C17H18FeO in #1 by r2SCAN+rVV10 => energy above hull (E_hull) 182 meV/atom, cohesive energy per atom 4.94 eV atom⁻¹, ρ_calc 1.55 g/cc
CdCl2-type nickel(II) iodide in #166 by r2SCAN+U+rVV10 => energy above hull (E_hull) 0.0 meV/atom, ρ_calc 5.79 g/cc, formation energy with SOC -0.267 eV atom⁻¹ [experiment: density 5.834 g/cm³ (hexagonal), formation enthalpy -96.65 kJ/mol (298 K)]